crystal & symmetry & functional & result \\
\hline
Zr$_2$ZnAl & #65 & r2SCAN & N_4d(E$_F$) of Zr in states/(eV·Zr atom) 1.11; N_3d(E$_F$) of Zn in states/(eV·Zn atom) 0.012; N_3p(E$_F$) of Al in states/(eV·Al atom) 0.28 \\
YCuZnGa$_2$ & #119 & r2SCAN & N_4d(E$_F$) of Y in states/(eV·Y atom) 0.65; N_3d(E$_F$) of Cu in states/(eV·Cu atom) 0.10; N_3d(E$_F$) of Zn in states/(eV·Zn atom) 0.013; N_4s(E$_F$) of Ga in states/(eV·Ga atom) 0.036; N_4p(E$_F$) of Ga in states/(eV·Ga atom) 0.29 \\